{"formula": "chalcopyrite silver aluminium diselenide", "sg": "I-42d", "xc": "HSE06", "cell volume (16 atoms) [Å³]": 395.8, "volume per atom [Å³]": 24.74}
{"formula": "cubic ZrNiCuAl", "sg": "F-43m", "xc": "MACE-MPA-0 (machine-learned potential)", "cell volume [Å³]": 236.3, "number of atoms in the cell": 16}
{"formula": "monoclinic Pb8Se3Te5", "sg": "P2/m", "xc": "LAK", "cell volume V (16 atoms) [Å³]": 562.9}
{"formula": "trigonal Cd5HgS4Se2", "sg": "P-3m1", "xc": "r²SCAN", "cell volume V [Å³]": 255.7, "number of formula units Z": 1}
{"formula": "Al2PtPd", "sg": "P4/mmm", "xc": "PET-OMat-S (machine-learned potential)", "unit cell volume [Å³]": 58.63, "number of atoms in the cell": 4}
{"formula": "Ti4GaPb", "sg": "P-6m2", "xc": "PET-MAD-S 1.6 (machine-learned potential)", "unit cell volume (6 atoms) [Å³]": 105.8}
{"formula": "antifluorite dipotassium telluride", "xc": "SCAN", "unit cell volume (12 atoms) [Å³]": 540.7}
{"formula": "monoclinic Cs12Hg11GeSb12Se36", "sg": "Cm", "xc": "HSE06", "cell volume [Å³]": 4975, "number of formula units Z": 2, "volume per atom [Å³]": 34.55}
{"formula": "ScPt4Al3", "sg": "R-3m", "xc": "MACE-MPA-0 (machine-learned potential)", "unit cell volume (hexagonal axes, Z = 3) [Å³]": 377.9}
{"formula": "NaTlGa2Te4", "sg": "P4/mcc", "xc": "r²SCAN", "unit-cell volume (Z = 2) [Å³]": 488.0}
{"formula": "triclinic La10MgGa9O30", "sg": "P-1", "xc": "r²SCAN", "unit cell volume [Å³]": 592.0, "number of atoms in the cell": 50}
{"formula": "Ta8CoSi3", "sg": "P422", "xc": "SevenNet-l3i5 (machine-learned potential)", "cell volume [Å³]": 195.0, "number of atoms in the cell": 12}
{"formula": "orthorhombic BaOs2Si2", "sg": "Fddd", "xc": "revTPSS", "cell volume V (40 atoms) [Å³]": 804.8}
{"formula": "rhombohedral CaB2ZrO6", "sg": "R-3c", "xc": "r2SCAN+rVV10", "unit-cell volume (hexagonal axes, Z = 6) [Å³]": 680.5, "volume per atom [Å³]": 11.34}
{"formula": "triclinic (SBr2)(POBr3)", "sg": "P-1", "xc": "r2SCAN+D4", "volume of the conventional unit cell (Z = 2) [Å³]": 482.6}
{"formula": "monoclinic Hg12Cd11VO24", "sg": "C2/m", "xc": "r²SCAN", "unit-cell volume [Å³]": 1546, "number of formula units Z": 2}